First-principles data

Compound	Space group	Method	Net magnetic moment [μB/formula unit]
La2OsC	P4/mbm	DFT-r2SCAN	0.00